Simulation summary

r2SCAN run on SrGeV2O8 in C2/m finished: average Bader volume of Sr = 17.8 Å3, average Bader volume of Ge = 5.9 Å3, average Bader volume of V = 7.6 Å3, average Bader volume of O = 15.6 Å3
r²SCAN+rVV10 run on AgK2TaTe4 in Fddd, No. 70 finished: average Bader volume of K = 24.0 Å3, average Bader volume of Ag = 24.2 Å3, average Bader volume of Ta = 18.4 Å3, average Bader volume of Te = 48.9 Å3
r2SCAN run on K4O8ScTl3 in R-3m, No. 166 finished: average Bader volume of K = 17.7 Å3, average Bader volume of Tl = 16.3 Å3, average Bader volume of Sc = 8.8 Å3, average Bader volume of O = 14.4 Å3
r2SCAN run on Ba3Ga3In in C2/m, No. 12 finished: average Bader volume of Ba = 32.0 Å3, average Bader volume of In = 31.5 Å3, average Bader volume of Ga = 33.6 Å3
r2SCAN run on ordered Hf2Se2.5S0.5 in C2/m, No. 12 finished: average Bader volume of Hf = 13.5 Å3, average Bader volume of Se = 29.3 Å3, average Bader volume of S = 20.9 Å3
r²SCAN+U+rVV10 run on Cl6CrPbRb in P312, No. 149 finished: average Bader volume of Rb = 28.6 Å3, average Bader volume of Pb = 24.8 Å3, average Bader volume of Cr = 9.2 Å3, average Bader volume of Cl = 33.2 Å3
r²SCAN+rVV10 run on Al5Br4La10 in I4/mcm, No. 140 finished: average Bader volume of La = 27.4 Å3, average Bader volume of Al = 32.8 Å3, average Bader volume of Br = 30.7 Å3
r2SCAN run on TiV5 in Cmmm, No. 65 finished: average Bader volume of Ti = 12.0 Å3, average Bader volume of V = 14.8 Å3
r2SCAN run on MnNi6V in P4/mmm, No. 123 finished: average Bader volume of V = 9.0 Å3, average Bader volume of Mn = 10.2 Å3, average Bader volume of Ni = 11.5 Å3
r²SCAN+rVV10 run on Ba2In3Bi2 in C2/m finished: average Bader volume of Ba = 30.3 Å3, average Bader volume of In = 31.5 Å3, average Bader volume of Bi = 45.0 Å3
r²SCAN+rVV10 run on MgMnSe2 in Pna21, No. 33 finished: average Bader volume of Mg = 6.8 Å3, average Bader volume of Mn = 15.2 Å3, average Bader volume of Se = 39.8 Å3
r2SCAN run on CaNSnSr in Cmcm, No. 63 finished: average Bader volume of Sr = 20.1 Å3, average Bader volume of Ca = 14.3 Å3, average Bader volume of Sn = 39.2 Å3, average Bader volume of N = 21.5 Å3
r2SCAN run on CuGaMnSe3 in Cm, No. 8 finished: average Bader volume of Cu = 15.3 Å3, average Bader volume of Mn = 15.3 Å3, average Bader volume of Ga = 14.9 Å3, average Bader volume of Se = 30.5 Å3
r²SCAN+rVV10 run on Ag2InSSe2 in Cc, No. 9 finished: average Bader volume of Ag = 22.3 Å3, average Bader volume of In = 20.5 Å3, average Bader volume of Se = 31.2 Å3, average Bader volume of S = 26.4 Å3
r2SCAN run on AgBaMgPd in R3m, No. 160 finished: average Bader volume of Ba = 30.8 Å3, average Bader volume of Mg = 9.3 Å3, average Bader volume of Pd = 34.6 Å3, average Bader volume of Ag = 32.3 Å3
r2SCAN run on Ba2CoH6Li in P-3m1, No. 164 finished: average Bader volume of Li = 3.1 Å3, average Bader volume of Ba = 26.2 Å3, average Bader volume of Co = 12.4 Å3, average Bader volume of H = 9.7 Å3